Simulation summary

1. La2PoO2 (space group I4/mmm): r²SCAN E_hull 0.0 meV atom⁻¹, cohesive energy (E_coh) 6.35 eV/atom, density 7.44 g/cm3, formation enthalpy with spin-orbit coupling -3.160 eV/atom
2. Bi2Ge3S6 (space group R3m): r2SCAN+rVV10 shear modulus G 18.6 GPa, modulus of elasticity in tension 46.6 GPa, Poisson ratio 0.25, density 5.45 g/cm3, K 28.3 GPa, elastic anisotropy index Aᵁ 2.0